Calculated properties

HSE06 hybrid DFT predicts that Na5MnS4 (Pmmn) has a computed minimum direct band gap of 1.11 eV.

HSE06 hybrid DFT predicts that C10H10N8O6S (C2/c, #15) has a computed minimum direct band gap of 4.27 eV and a computed band gap with SOC of 4.27 eV.

r2SCAN meta-GGA gives SrCdTc2O8 (I-4, #82) a computed minimum direct band gap of 0.34 eV.

r2SCAN0 gives SrSc4Si5O17 (P2_1/m, #11) a computed minimum direct band gap of 7.82 eV, a computed band gap with SOC of 7.70 eV, a calculated density of 3.58 g/cm³ and an E_compound − E_competing phases of 0 meV atom⁻¹.

rev-vdW-DF2 gives Cd4As2I3 (Pa-3, #205) a computed minimum direct band gap of 1.25 eV.

HSE06 hybrid DFT predicts that Ag3CuSi2Te6 (P1, #1) has a computed minimum direct band gap of 1.02 eV.

HSE06 hybrid DFT gives NaMn2NS (P4mm, #99) a computed minimum direct band gap of 2.15 eV.

HSE06 hybrid DFT gives BaYCuTe3 (Cmcm, #63) a computed minimum direct band gap of 1.50 eV, a computed band gap with SOC of 0.90 eV and a computed minimum vertical band gap in the presence of SOC of 1.30 eV.

HSE06 hybrid DFT gives C17H18N2O3 (P-1, #2) a computed minimum direct band gap of 3.32 eV and a computed band gap with SOC of 3.23 eV.

HSE06 hybrid DFT predicts that MgPo (magnesium polonide) (P6_3mc, #186) has a computed minimum direct band gap of 1.85 eV.

HSE06 hybrid DFT gives Fe3(BO3)F3 (P6_3/m, #176) a computed minimum direct band gap of 3.88 eV.

r2SCAN meta-GGA gives SrHgZnF6 (P-31c, #163) a computed minimum direct band gap of 3.48 eV and a computed band gap with SOC of 3.35 eV.

HSE06 hybrid DFT gives MnGeTe2 (Pmn2_1, #31) a computed minimum direct band gap of 1.16 eV and a computed band gap with SOC of 0.75 eV.

r2SCAN meta-GGA predicts that NaBe2In3F8 (P-3m1) has a computed minimum direct band gap of 3.31 eV.

HSE06 hybrid DFT predicts that K6O(SO4)2 (Fm-3m) has a computed minimum direct band gap of 3.78 eV and a computed band gap with SOC of 3.75 eV.

HSE06 hybrid DFT gives MnP3O9 (manganese tris(metaphosphate)) (P-1, #2) a computed minimum direct band gap of 3.37 eV.